Calculated properties

PBEsol run on Y2HfO5 (C2/c), In incorporated on the Hf sublattice (In_Hf), substituted fraction x = 1/4 finished: net spin magnetic moment per cell = 1 μB, maximum local spin moment = 0.097 μB
MGGAC run on chalcopyrite ZnSnP2 (I-42d), Co incorporated on the Sn sublattice (Co_Sn), substituted fraction x = 1/8 finished: net spin magnetic moment per cell = 1.014 μB, maximum local spin moment = 1.499 μB
r2SCAN run on Sr2ScRuO6 (R-3), F incorporated on the O sublattice (F_O), substituted fraction x = 1/18 (remark: not the ground state; doubtful: two programs disagree under PBEsol) finished: net spin magnetic moment per cell = 8 μB
PBEsol run on BaCaAg2As2 (P-3m1), Pb incorporated on the Ag sublattice (Pb_Ag), substituted fraction x = 1/8 (remark: doubtful) finished: net spin magnetic moment per cell = 0.332 μB, maximum local spin moment = 0.044 μB